DFT results

PbZrF6 [Cmme], electrons by r2SCAN + SOC → Seebeck coefficient (1e+18 cm⁻³ doping, 300 K) -694 uV/K, Seebeck coefficient (1e+19 cm⁻³ doping, 300 K) -496 uV/K, Seebeck coefficient (1e+20 cm⁻³ doping, 300 K) -304 uV/K, Seebeck coefficient (1e+21 cm⁻³ doping, 300 K) -130 uV/K
Mo2Rh6Pt [No. 12] by r2SCAN meta-GGA → ρλ product along the least favorable axis 12.7 ×10⁻¹⁶ Ω m²
Fm-3m HfN(100) on I4mm BaSrTi2O6(100) [perovskite (110)] by r2SCAN+rVV10 (remark: this method failed a lab check: work of separation) → work of separation 1.96 J/m²
R-3m SrSn2As2(0001) on P42/mbc PdSe(110) by r2SCAN+rVV10 (remark: this method failed a lab check: work of separation) → work of separation 0.44 J/m²
PdF4 [Fdd2], interstitial Li, in equilibrium with the phases into which the crystal would decompose by r2SCAN with HSE06 band edges (remark: further charges may be stable) → ΔEf(q = +1) with the Fermi energy at the VBM -1.13 eV
Zr5BSn3 [No. 193] by BEEF-vdW → electronic DOS in a window of about ±0.4 eV centered on the Fermi energy 0.605 states/eV per atom
Ta5Ge3 [No. 140], neutral point defect Vac_Ta, site 4c at 0 0 0, Ta-rich by r2SCAN meta-GGA → E_f (unrelaxed) 2.40 eV, change in net magnetisation 0.0 μB
Cmcm TiSi2(010) on I4/mmm Ca4Sb2O(001) by r2SCAN+rVV10 (remark: this method failed a lab check: work of separation) → work of separation 1.07 J/m²
LaGa3SnS7 [No. 14] by HSE06 hybrid DFT → calculated band gap 3.04 eV
CrMnCoGe [No. 216] by r2SCAN meta-GGA → average partial charge on chromium by Bader partitioning 0.59 e, average partial charge on manganese by Bader partitioning 0.04 e, average partial charge on cobalt by Bader partitioning -0.21 e, average partial charge on germanium by Bader partitioning -0.42 e
Ru2B3 [P63/mmc] by r2SCAN meta-GGA → shear modulus μ 190 GPa, E-modulus 475 GPa, Poisson's ratio ν 0.25, mass density 8.33 g/cm3, K 311 GPa, universal elastic anisotropy index 0.39 [experiment: density = 8.32 g/cm³ (hexagonal, theoretical density)]
Fe2RuIn3 [No. 123] by HSEsol (remark: doubtful: the cell isn't fully relaxed) → volume per atom 16.6 Å³ per atom